Computed values

GaSiO3 (C2/c) | r2SCAN+rVV10 | net magnetic moment 0.00 μB/atom
TaNbVWTe8 (Cm), +4.5% biaxial strain in the (100) plane, other dimensions held | DFT-LDA | net magnetic moment 0.13 μB/atom
Rb6Sn2O7 (P21) | r2SCAN meta-GGA | net magnetic moment 0.00 μB/atom
Sr2MnMoO6 (I4/mmm) | r2SCAN meta-GGA | net magnetic moment 0.32 μB/atom
CaBeSi2S6 (P4/nbm) | r2SCAN+rVV10 | net magnetic moment 0.00 μB/atom
BaCu8Si4 (I4/mcm) | r2SCAN meta-GGA | net magnetic moment 0.00 μB/atom
Ba3Pt4In4 (Immm) | r2SCAN meta-GGA | net magnetic moment 0.00 μB/atom
TiNbO4 (I-4m2), +2% [001] uniaxial strain | r2SCAN-L | net magnetic moment 0.11 μB/atom
Ni6AlSi (P4/mmm) | r2SCAN meta-GGA | net magnetic moment 0.00 μB/atom
Fe2Ir5 (Immm) | r2SCAN meta-GGA (remark: not the ground state) | net magnetic moment 0.80 μB/atom
CaLa2Ni6Pt3 (R-3m) | r2SCAN meta-GGA | net magnetic moment 0.15 μB/atom
Fr2NbF6 (C2/m) | r2SCAN meta-GGA | net magnetic moment 0.11 μB/atom
RbCrP2S7 (C2) | r2SCAN meta-GGA | net magnetic moment 0.00 μB/atom
Ca2Ti3O8 (C2/m) | PBE0 | net magnetic moment 0.00 μB/atom
AgMoIO6 (P-421m) | r2SCAN+rVV10 | net magnetic moment 0.00 μB/atom
Ba8ZnN2 (C2/m) | r2SCAN+rVV10 | net magnetic moment 0.00 μB/atom